- Zn2SeS (P-4m2), N replacing Se (N_Se), in the growth that favours it most: r²SCAN with HSE06 band edges defect formation energy of the +1 charge state for E_F at the valence band edge 3.17 eV, defect formation energy of the 0 charge state for E_F at the valence band edge 2.83 eV, defect formation energy of the -1 charge state for E_F at the valence band edge 2.93 eV
- Ba2Mg3F10 (C2/m), O on F's site, site 4i at 0.37 0 0.26, in the growth that favours it most: r²SCAN with HSE06 band edges defect formation energy of the 0 charge state for E_F at the valence band edge 1.67 eV, defect formation energy of the -1 charge state for E_F at the valence band edge 6.06 eV
- copper(I) dicyanamide (Cmcm), Li replacing Cu (Li_Cu), in equilibrium with the phases into which the crystal would decompose: r²SCAN+rVV10 with HSE06 band edges (remark: Its formation energy is below zero at every Fermi level, so either the crystal takes up this defect in bulk, or a competing phase that would limit it isn't listed) defect formation energy of the +1 charge state for E_F at the valence band edge -0.59 eV, defect formation energy of the 0 charge state for E_F at the valence band edge -0.23 eV
- ZnAlAsS (R3m), Mn replacing Zn (Mn_Zn), in the growth that favours it most: r²SCAN with HSE06 band edges defect formation energy of the -1 charge state for E_F at the valence band edge 2.71 eV
- Cu2HgSnS4 (I-42m), N on S's site, in the growth that favours it most: r²SCAN with HSE06 band edges defect formation energy of the 0 charge state for E_F at the valence band edge 3.59 eV, defect formation energy of the -1 charge state for E_F at the valence band edge 3.62 eV
- Bi3In5S12 (C2/m), S monovacancy (V_S), site 4i at 0.19 0 0.35, in the growth that favours it most: r²SCAN with HSE06 band edges (remark: further charges may be stable) defect formation energy of the +2 charge state for E_F at the valence band edge -2.30 eV, defect formation energy of the 0 charge state for E_F at the valence band edge 0.90 eV
- Cu3NbSe2S2 (Cmm2), Cu monovacancy (V_Cu), site 2a at 0 0 0, in the growth that favours it most: r²SCAN with HSE06 band edges defect formation energy of the 0 charge state for E_F at the valence band edge 1.10 eV, defect formation energy of the -1 charge state for E_F at the valence band edge 1.31 eV
- brookite TiO2 (Pbca), interstitial Ti, in the growth that favours it most: r²SCAN with HSE06 band edges (remark: further charges may be stable) defect formation energy of the +4 charge state for E_F at the valence band edge -12.25 eV, defect formation energy of the +3 charge state for E_F at the valence band edge -9.07 eV, defect formation energy of the +2 charge state for E_F at the valence band edge -5.78 eV
- CaZr2TeO8 (Cmmm), Ho replacing Ca (Ho_Ca), in the growth that favours it most: r²SCAN with HSE06 band edges defect formation energy of the +1 charge state for E_F at the valence band edge -2.06 eV, defect formation energy of the -1 charge state for E_F at the valence band edge 4.24 eV
- MgCd3Se4 (P-43m), Se self-interstitial (Se_i), in the growth that favours it most: r²SCAN+rVV10 with HSE06 band edges defect formation energy of the +4 charge state for E_F at the valence band edge 2.05 eV, defect formation energy of the +3 charge state for E_F at the valence band edge 1.50 eV, defect formation energy of the +2 charge state for E_F at the valence band edge 1.15 eV, defect formation energy of the +1 charge state for E_F at the valence band edge 1.19 eV, defect formation energy of the 0 charge state for E_F at the valence band edge 1.61 eV, defect formation energy of the -1 charge state for E_F at the valence band edge 4.24 eV
- alpha-bismuth tetratitanate, O self-interstitial (O_i), in the growth that favours it most: r²SCAN with HSE06 band edges defect formation energy of the +4 charge state for E_F at the valence band edge -0.38 eV, defect formation energy of the +3 charge state for E_F at the valence band edge -0.10 eV, defect formation energy of the +1 charge state for E_F at the valence band edge 1.74 eV, defect formation energy of the 0 charge state for E_F at the valence band edge 1.78 eV
- Si2(CN2)N2 (Aea2), S replacing N (S_N), site 8b at 0.03 0.09 0.06, in equilibrium with the phases into which the crystal would decompose: r²SCAN with HSE06 band edges defect formation energy of the +1 charge state for E_F at the valence band edge -0.17 eV, defect formation energy of the 0 charge state for E_F at the valence band edge 2.45 eV, defect formation energy of the -1 charge state for E_F at the valence band edge 6.15 eV